First-principles data

TiFeNi6 in P4/mmm | DFT (r2SCAN) | ρλ along the worst axis: 17.6 ×10⁻¹⁶ Ω m² | spin polarization P of the electric current: 16 %
SnY4Sb2 in I-42d, No. 122 | r2SCAN+rVV10 | ρλ along the worst axis: 46.4 ×10⁻¹⁶ Ω m² | spin polarization P of the electric current: 97 %
Rh2La3Si3 in Cmcm, No. 63 | DFT (r2SCAN) | ρλ along the worst axis: 47.4 ×10⁻¹⁶ Ω m²
Sn2Rh3Mg2 in R3m, No. 160 | DFT (r2SCAN) | ρλ along the worst axis: 21.0 ×10⁻¹⁶ Ω m²
Hf4Mg2CN in P-3m1, No. 164 | DFT (r2SCAN) | ρλ along the worst axis: 50.3 ×10⁻¹⁶ Ω m²
Cu2ScLaAs4 in P4mm, No. 99 | DFT (r2SCAN) | ρλ along the worst axis: 294 ×10⁻¹⁶ Ω m²
AlCo2Ge2 in P-3m1, No. 164 | DFT (r2SCAN) | ρλ along the worst axis: 22.6 ×10⁻¹⁶ Ω m²
AgPd5 in Pmmn, No. 59 | DFT (r2SCAN) | ρλ along the worst axis: 10.5 ×10⁻¹⁶ Ω m² | spin polarization P of the electric current: 28 %
Ag2KSbBr8 in P-1, No. 2 | r2SCAN+rVV10 | ρλ along the worst axis: 725 ×10⁻¹⁶ Ω m²
Ag5Zn6Ga in Immm | DFT (r2SCAN) | ρλ along the worst axis: 13.9 ×10⁻¹⁶ Ω m²
PdRh3V2 in Cmmm, No. 65 | DFT (r2SCAN) | ρλ along the worst axis: 13.9 ×10⁻¹⁶ Ω m² | spin polarization P of the electric current: 4 %
Al11Re4 in P-1, No. 2 | DFT (r2SCAN) | ρλ along the worst axis: 74.8 ×10⁻¹⁶ Ω m²
Al2Cu3Th in Cmmm, No. 65 | DFT (r2SCAN) | ρλ along the worst axis: 18.5 ×10⁻¹⁶ Ω m²
Ga4Zn3La in P4/mmm, No. 123 | DFT (r2SCAN) | ρλ along the worst axis: 37.0 ×10⁻¹⁶ Ω m²
AuAgCu2 in P4/mmm, No. 123 | DFT (r2SCAN) | ρλ along the worst axis: 9.13 ×10⁻¹⁶ Ω m²
Pt12CrHf3 in P4/mmm, No. 123 | DFT (r2SCAN) | ρλ along the worst axis: 35.4 ×10⁻¹⁶ Ω m² | spin polarization P of the electric current: 1 %
Ga2RhRuLa in I-4m2, No. 119 | DFT (r2SCAN) | ρλ along the worst axis: 35.9 ×10⁻¹⁶ Ω m²
Co5Ga in C2/m | DFT (r2SCAN) | ρλ along the worst axis: 11.3 ×10⁻¹⁶ Ω m² | spin polarization P of the electric current: 76 %
Al2NbTi5 in I4/mmm, No. 139 | DFT (r2SCAN) | ρλ along the worst axis: 49.0 ×10⁻¹⁶ Ω m²
Rh6VSb in P4/mmm, No. 123 | DFT (r2SCAN) | ρλ along the worst axis: 13.9 ×10⁻¹⁶ Ω m²
MoRuRhPt in Pmmm | DFT (r2SCAN) | ρλ along the worst axis: 7.16 ×10⁻¹⁶ Ω m²
InRh4Ca2Ge3 in P-4m2, No. 115 | DFT (r2SCAN) | ρλ along the worst axis: 27.3 ×10⁻¹⁶ Ω m²
SnCa2Ge2 in P4/mbm, No. 127 | DFT (r2SCAN) | ρλ along the worst axis: 25.6 ×10⁻¹⁶ Ω m²
AgLa8 in I4/mmm, No. 139 | DFT (r2SCAN) | ρλ along the worst axis: 19.5 ×10⁻¹⁶ Ω m²
ScZr2AlC in P4/mmm | DFT (r2SCAN) | ρλ along the worst axis: 17.6 ×10⁻¹⁶ Ω m²
Cu8SnS8 in P-4m2 | DFT (r2SCAN) | ρλ along the worst axis: 23.5 ×10⁻¹⁶ Ω m²
Nb6TiHf in Cmmm, No. 65 | DFT (r2SCAN) | ρλ along the worst axis: 7.41 ×10⁻¹⁶ Ω m² | spin polarization P of the electric current: 3 %
Zr6CO2N3 in C2/m, No. 12 | DFT (r2SCAN) | ρλ along the worst axis: 14.8 ×10⁻¹⁶ Ω m²
Pd2IrY3 in Cmmm, No. 65 | DFT (r2SCAN) | ρλ along the worst axis: 13.1 ×10⁻¹⁶ Ω m²
Al4Nb2La in I4/mmm, No. 139 | DFT (r2SCAN) | ρλ along the worst axis: 16.2 ×10⁻¹⁶ Ω m²
Mg2CaBaSi2 in P-3m1, No. 164 | DFT (r2SCAN) | ρλ along the worst axis: 109 ×10⁻¹⁶ Ω m²
ScZn3 in Pnma | DFT (r2SCAN) | ρλ along the worst axis: 27.5 ×10⁻¹⁶ Ω m²